Simulation summary

According to r²SCAN, intermetallic SrIr₂Ga₉ in P6/mmm has an energy above the convex hull of 35 meV atom⁻¹, an E_coh of 3.90 eV per atom, a density of states at the Fermi level of 0.14 per eV per atom, a band-structure Sommerfeld coefficient γ_band of 4.0 mJ/(mol K²), a calculated density of 8.12 g/cc and a formation energy per atom including spin-orbit coupling of -0.425 eV per atom. At the r²SCAN level, intermetallic CaPt₂Al in P6₃/mmc shows an energy above the convex hull of 130 meV atom⁻¹, an E_coh of 5.26 eV per atom, a density of states at the Fermi level of 0.35 per eV per atom, a band-structure Sommerfeld coefficient γ_band of 3.28 mJ/(mol K²), a calculated density of 9.86 g/cc and a formation energy per atom including spin-orbit coupling of -0.965 eV per atom. According to r²SCAN, the barium scandium ruthenium oxide Ba₃ScRu₂O₉ in P3̄m1 has an energy above the convex hull of 6 meV atom⁻¹, an E_coh of 5.74 eV per atom, a density of states at the Fermi level of 0.18 per eV per atom, a band-structure Sommerfeld coefficient γ_band of 6.3 mJ/(mol K²) and a calculated density of 6.69 g/cc. According to PET-OMAD-S (machine-learned potential), Hf₃CN₂ in I4/mmm has a lowest optical-branch frequency at the BZ center (negative for an imaginary mode) of 125.5 1/cm, a directionally averaged linear coefficient of thermal expansion (CTE) at 300 K of 6.894 ppm/°C, a Grüneisen parameter at 300 K of 1.893, a C_P(T = 300 K) of 117.06 J/(mol K) and a S(298.15 K) of 128.88 J/(mol K). At the r²SCAN level, the vanadium nickel germanide V₂NiGe in P4/mmm shows an energy above the convex hull of 16 meV atom⁻¹, an E_coh of 4.82 eV per atom, a density of states at the Fermi level of 0.47 per eV per atom, a band-structure Sommerfeld coefficient γ_band of 4.40 mJ/(mol K²) and a calculated density of 7.58 g/cc. At the r²SCAN level, Zr₆ON₂ in Pnnm shows an energy above the convex hull of 35 meV atom⁻¹, an E_coh of 6.72 eV per atom, a density of states at the Fermi level of 0.70 per eV per atom, a band-structure Sommerfeld coefficient γ_band of 14.85 mJ/(mol K²) and a calculated density of 6.77 g/cc. According to r²SCAN, the thorium ruthenium silicide ThRu₂Si₂ in I4/mmm has an isochoric molar heat capacity at 50 K of 28.0 J/(mol K), an isochoric molar heat capacity at 100 K of 61.5 J/(mol K), an isochoric molar heat capacity at 200 K of 97.5 J/(mol K), an isochoric molar heat capacity at 298 K of 110.5 J/(mol K), an isochoric molar heat capacity at 600 K of 121.0 J/(mol K) and an isochoric molar heat capacity at 1000 K of 123.5 J/(mol K). At the a learned potential, harmonic, at constant volume, without any electrons' part, on a structure that the potential relaxed and DFT didn't level, the nickel beryllium germanide Ni₂Be₅Ge in R3̄m shows a harmonic vibrational heat capacity at T = 298 K using a machine-learning force field (MLFF) of 159.2 J/(mol K). According to r²SCAN, CoGa2Al6 in P-62m has an energy above the convex hull of 54 meV atom⁻¹, an E_coh of 3.67 eV per atom, a density of states at the Fermi level of 0.26 per eV per atom, a band-structure Sommerfeld coefficient γ_band of 5.58 mJ/(mol K²) and a calculated density of 4.25 g/cc. According to r2SCAN, harmonic, at constant volume, the barium indium oxide Ba₃In₂O₆ in R3̄c has a C_V(298 K) from r2SCAN harmonic phonons of 240 J/(mol K). At the r2SCAN+U level, the manganese chromium vanadium oxide MnCr₂VO₈ in Cmmm shows an energy above the convex hull of 46 meV atom⁻¹, a density of states at the Fermi level of 0.18 per eV per atom, a band-structure Sommerfeld coefficient γ_band of 5.2 mJ/(mol K²) and a calculated density of 4.90 g/cc. At the r²SCAN level, the nickel zinc germanide Ni₂Zn₃Ge in Fd3̄m shows a C_p(300 K) of 147.6 J/(mol K), a heat capacity per unit mass at 300 K of 0.382 J/g·K and a molar electronic heat capacity C_e of 1.2 J/(mol K). At the r2SCAN, harmonic level, the scandium titanium oxide Sc₂Ti₂O₇ in C2/m shows an upper-to-lower edge frequency ratio of the lowest phonon band gap (r2SCAN, 1 if no gap) of 1.02, a zero-point vibrational energy (ZPVE) from the r2SCAN meta-GGA of 72.0 meV atom⁻¹ and a r2SCAN phonon entropy S_ph(298 K) of 194 J/(mol K). According to PBEsol+DMFT, intermetallic WFe₂Pt in I4̄m2 has a Sommerfeld parameter γ of 31.568 mJ/(mol K²). According to PBEsol+DMFT, intermetallic SrNi₂In₃ in P6/mmm has a Sommerfeld parameter γ of 10.656 mJ/(mol K²). According to r²SCAN, intermetallic Li₉Al₄Sn₅ in P3̄m1 has an energy above the convex hull of 112 meV atom⁻¹, an E_coh of 2.70 eV per atom, a density of states at the Fermi level of 0.20 per eV per atom, a band-structure Sommerfeld coefficient γ_band of 8.3 mJ/(mol K²), a calculated density of 3.65 g/cc and a formation energy per atom including spin-orbit coupling of -0.205 eV per atom. At the r²SCAN level, BeMgGe₂As₄ in I4̄ shows a lowest optical-branch frequency at the BZ center (negative for an imaginary mode) of 88.07 1/cm, a directionally averaged linear coefficient of thermal expansion (CTE) at 300 K of 5.676 ppm/°C, a Grüneisen parameter at 300 K of 0.690, a C_P(T = 300 K) of 178.80 J/(mol K) and a S(298.15 K) of 231.20 J/(mol K). At the r²SCAN level, intermetallic VRhPd₂ in Pmmn shows an energy above the convex hull of 60 meV atom⁻¹, an E_coh of 4.84 eV per atom, a density of states at the Fermi level of 0.57 per eV per atom, a band-structure Sommerfeld coefficient γ_band of 5.32 mJ/(mol K²) and a calculated density of 10.83 g/cc. According to PBEsol+DMFT, HfTiGa4Al6 in I-42m has a Sommerfeld parameter γ of 11.04 mJ/(mol K²). According to PBEsol+DMFT, RuRh in Pmma has a Sommerfeld parameter γ of 6.268 mJ/(mol K²). According to r²SCAN, intermetallic Ag₂GaAl₄ in R3̄m has an energy above the convex hull of 31 meV atom⁻¹, an E_coh of 3.27 eV per atom, a density of states at the Fermi level of 0.34 per eV per atom, a band-structure Sommerfeld coefficient γ_band of 5.60 mJ/(mol K²) and a calculated density of 5.67 g/cc. According to r²SCAN, NaInO₂ (sodium indate) in R3̄m has a vibrational entropy at 50 K of 4.4 J/(mol K), a vibrational entropy at 100 K of 19.6 J/(mol K), a vibrational entropy at 200 K of 55.6 J/(mol K), a vibrational entropy at 298 K of 86.4 J/(mol K), a vibrational entropy at 600 K of 149.2 J/(mol K) and a vibrational entropy at 1000 K of 198.8 J/(mol K). At the r²SCAN level, intermetallic Ba₃Mg₇Sn₄ in C2/m shows an energy above the convex hull of 46 meV atom⁻¹, an E_coh of 2.68 eV per atom, a density of states at the Fermi level of 0.33 per eV per atom, a band-structure Sommerfeld coefficient γ_band of 10.8 mJ/(mol K²), a calculated density of 4.27 g/cc and a formation energy per atom including spin-orbit coupling of -0.462 eV per atom. According to r²SCAN, CuSr₂AsN in P2₁/m has an energy above the convex hull of 59 meV atom⁻¹, an E_coh of 3.85 eV per atom, a density of states at the Fermi level of 0.41 per eV per atom, a band-structure Sommerfeld coefficient γ_band of 4.80 mJ/(mol K²) and a calculated density of 4.96 g/cc. At the r²SCAN level, the lanthanum palladium gallium silicide La₂Pd₆GaSi in Pmmn shows an energy above the convex hull of 53 meV atom⁻¹, an E_coh of 4.83 eV per atom, a density of states at the Fermi level of 0.50 per eV per atom, a band-structure Sommerfeld coefficient γ_band of 11.7 mJ/(mol K²) and a calculated density of 8.48 g/cc. According to r²SCAN, intermetallic Ni₄Zn₃Ga in Pmma has an energy above the convex hull of 6 meV atom⁻¹, an E_coh of 3.53 eV per atom, a density of states at the Fermi level of 0.34 per eV per atom, a band-structure Sommerfeld coefficient γ_band of 6.48 mJ/(mol K²) and a calculated density of 8.92 g/cc. At the r²SCAN level, intermetallic Fe₂NiPt₃ in P4/mmm shows an energy above the convex hull of 51 meV atom⁻¹, an E_coh of 5.44 eV per atom, a density of states at the Fermi level of 0.93 per eV per atom, a band-structure Sommerfeld coefficient γ_band of 13.14 mJ/(mol K²), a calculated density of 15.32 g/cc and a formation energy per atom including spin-orbit coupling of -0.254 eV per atom. At the r²SCAN level, Y₃As₂Se in Immm shows an energy above the convex hull of 0.0 meV atom⁻¹, an E_coh of 5.39 eV per atom, a density of states at the Fermi level of 0.26 per eV per atom, a band-structure Sommerfeld coefficient γ_band of 3.66 mJ/(mol K²) and a calculated density of 5.62 g/cc. At the r²SCAN level, the lithium palladium fluoride Li₂PdF₆ in P4₂/mnm shows an isochoric molar heat capacity at 50 K of 25.2 J/(mol K), an isochoric molar heat capacity at 100 K of 74.7 J/(mol K), an isochoric molar heat capacity at 200 K of 145.8 J/(mol K), an isochoric molar heat capacity at 298 K of 180.0 J/(mol K), an isochoric molar heat capacity at 600 K of 211.5 J/(mol K) and an isochoric molar heat capacity at 1000 K of 219.6 J/(mol K). At the r2SCAN+U level, NiZnP₄O₁₂ in C2/c shows a vibrational entropy at 50 K of 18 J/(mol K), a vibrational entropy at 100 K of 68 J/(mol K), a vibrational entropy at 200 K of 182 J/(mol K), a vibrational entropy at 298 K of 283 J/(mol K), a vibrational entropy at 600 K of 517 J/(mol K) and a vibrational entropy at 1000 K of 724 J/(mol K). At the PBEsol+DMFT level, Sc2Ti2Sn2N in I4/mmm shows a Sommerfeld parameter γ of 14.931 mJ/(mol K²). According to r²SCAN, the barium copper phosphide Ba₂Cu₆P₅ in I4/mmm has an energy above the convex hull of 30 meV atom⁻¹, an E_coh of 3.94 eV per atom, a density of states at the Fermi level of 0.45 per eV per atom, a band-structure Sommerfeld coefficient γ_band of 13.8 mJ/(mol K²) and a calculated density of 5.76 g/cc.